Ru5Ti3 [#123] was studied in DFT-PBEsol, where its frequency of the lowest Γ-point optical mode (negative values denote imaginary frequencies) equals 74.00 1/cm.

Within GW (G0W0@HSE06), YBiSbInO6 [R3] (at 2 GPa) is found to have a calculated E_gap of 4.44 eV.

A random alloy of Gd2.667Y0.333GaO6 [Cmc21] was studied in DFT (r2SCAN), where its V/N equals 13.8 Å^3/atom.

Within DFT (r2SCAN), Ti2Fe2Co2InAl [P-4m2] is found to have a largest magnetic moment from the spin density integrated over an atomic sphere of 2.16 μB, an average spin splitting in the highest 1 eV of occupied states of 0.087 eV, a mean spin-splitting energy over the first 1 eV of the unoccupied bands of 0.066 eV, a maximal spin polarization P of the charge current of 33 % and an E(best non-AM order) − E(best AM order) of 9.6 meV per magnetic atom.

Pd2CaPSb [#107] was studied in DFT (r2SCAN), where its ρ equals 6.860 g/cm3, its average nearest-neighbor distance ⟨d_NN⟩ equals 2.614 Å, its a-axis lattice constant equals 4.322 Å, its c-axis lattice parameter equals 10.51 Å and its ⟨d⟩ from the Sb site to its 5 NNs equals 2.654 Å.

Within DFT (r2SCAN), colusite Cu13Ge3MoS16 is found to have a ΔE_f of -0.45 eV/atom.

Within HSEsol, SnAgAu2 [#6] (at the lattice parameters of Au2InSn) is found to have a calculated E_gap of 0.00 eV.

Sn2Bi2Te2Se3 [#164] was studied in HSE06+D3, where its calculated E_gap equals 0.15 eV.

BaSr3S4 [Cmmm] was studied in r²SCAN+rVV10, where its ⟨V_Bader⟩(Ba) equals 26.2 Å³, its ⟨V_Bader⟩(Sr) equals 19.3 Å³ and its ⟨V_Bader⟩(S) equals 36.2 Å³.

chalcopyrite BeSiAs2 was studied in phonons at Γ and the response to a field (r²SCAN), where its DC dielectric constant specified in the AMSET settings equals 10.6 and its effective energy of the polar optical phonons equals 52 meV.

Within r²SCAN shifted to the HSE06 gap + SOC, BiCaF5 [#14] is found to have a RI at 589 nm (vibration direction 14° from a) of 1.65, a refractive index n_b at 589 nm of 1.71 and a n(589 nm) at 16° from c of 1.71.

Within DFT (r2SCAN), Tm2Ba3O5Cl2 [#139] is found to have an effective mass of electrons of 0.57 m_e.

indium monoselenide [#12] (uniaxial strain ∥ [001]: -1.5%) was studied in HSE06+D3, where its a-axis lattice constant equals 11.56 Å, its cell length b equals 4.082 Å, its c-axis lattice parameter equals 5.030 Å, its ρ equals 5.760 g/cm3, its average nearest-neighbor distance ⟨d_NN⟩ equals 2.666 Å and its minimum first-shell distance around Se equals 2.666 Å. In the lab, unstrained InSe (phase not stated) shows a density of 5.55 g/cm³.

Ga3InSb2As2 [#6] was studied in hybrid DFT (HSE06), where its ΔE_mix vs. Pm InGa3Sb4 and Pm InGa3As4 equals 28.88 meV per atom.

Within DFT (r2SCAN), RuPO4 [#63] is found to have an energy above the convex hull of 35 meV per atom, a cohesive energy of the solid of 5.23 eV/atom and a ρ of 4.97 g/cm3.

chalcostibite copper antimony disulfide (uniaxial strain ∥ [001]: +1%) was studied in r²SCAN+rVV10, where its total energy per atom referenced to zero strain equals 0.389 meV per atom and its applied uniaxial stress (σ > 0 for tension) equals 0.597 GPa.

Within r²SCAN with HSE06 band edges, the point defect N_O in Ca2BiO6As [#36] (Wyckoff site 4a, x = 0, y = 0.18, z = 0.76) is found to have a charge-state transition level (0/-1) referenced to the VBM of 1.77 eV and a charge-state transition level (0/-1) under the CBM of 2.76 eV.

C12H6N4O2Zn [#7] was studied in r²SCAN+rVV10, where its rigidity modulus equals 9.9 GPa, its modulus of elasticity equals 26.1 GPa, its Poisson's ratio ν equals 0.32, its ρ equals 1.94 g/cm3, its bulk modulus (K) equals 19.4 GPa and its universal anisotropy index (5G_V/G_R + K_V/K_R − 6) equals 3.9.

Within DFT-PBEsol, ScYAsTe [#160] (remark: without LO-TO splitting) is found to have an ω_max(Γ) of 247 1/cm.

Within DFT-PBEsol, Au6La2Ca [#191] is found to have a θ_D from elastic constants of 128.2 K.

Within DFT (r2SCAN), Mo2Bi3YO12 [#15] is found to have an avg. Bader charge (Y) of 2.28 e, an avg. Bader charge (Bi) of 2.05 e, an avg. Bader charge (Mo) of 2.73 e and an avg. Bader charge (O) of -1.16 e.

Within r²SCAN+rVV10, YPt3(100) deposited on NdOCl(001) (remark: this method failed a lab check: work of separation) is found to have a work of separation of 0.87 J/m^2.

The (110) surface of BaSrYNbO6 [F-43m] was studied in DFT (r2SCAN), where its γ_surf equals 1.42 J/m^2.

Rh2YCa [#225] was studied in HSE12s+SOC, where its calculated E_gap equals 0.00 eV.

Within DFT (r2SCAN), Pt3Te2 [R32] is found to have a ρ of 13.12 g/cm3, an energy relative to the most stable decomposition products of 42 meV per atom, a cohesive energy of the solid of 4.58 eV/atom and a density of states at the Fermi level of 0.31 per eV per atom.

Within DFT (r2SCAN), In2Zn2MgBa [#164] is found to have a density of states at the Fermi level of 0.41 per eV per atom.

Nb2Zr5 [#139] was studied in DFT (r2SCAN), where its ⟨V_Bader⟩(Zr) equals 22.2 Å³ and its ⟨V_Bader⟩(Nb) equals 20.6 Å³.

Within DFT (r2SCAN), Ga8MnSc2 [#123] is found to have a first-neighbor distance r(Mn–Ga) of 2.51 Å, a Ga–Ga nearest-neighbor distance of 2.84 Å and a first-neighbor distance r(Sc–Ga) of 2.87 Å.

The point defect C_P in Zn2Si2As3P [#5] was studied in hybrid DFT (HSE06), where its charge-state transition level (0/-1) referenced to the VBM equals 0.03 eV and its charge-state transition level (0/-1) under the CBM equals 1.76 eV.

ZnWNb6 [#139] was studied in DFT-PBEsol, where its elastic tensor component C33 equals 267.2 GPa, its elastic tensor component C44 equals 42.07 GPa, its Poisson's ratio (Voigt–Reuss–Hill average) equals 0.382, its aggregate compressional wave velocity V_P equals 5.060 km/s, its transverse sound velocity v_t of the polycrystalline aggregate equals 2.211 km/s and its θ_D from elastic constants equals 289.6 K.

In12Mg17 [#217] was studied in DFT (r2SCAN), where its ε_2 at 0.5 eV excluding the intraband (Drude) term equals 216, its ε_2 at 0.75 eV excluding the intraband (Drude) term equals 137, its ε_2 at 1 eV excluding the intraband (Drude) term equals 82, its ε_2 at 1.25 eV excluding the intraband (Drude) term equals 64, its ε_2 at 1.5 eV excluding the intraband (Drude) term equals 51 and its ε_2 at 2 eV excluding the intraband (Drude) term equals 23.

Within DFT (r2SCAN), Ni4Co5 [#139] is found to have a volume magnetization μ_0M of 1.44 T and a spin polarisation P(E_F) of -70 %.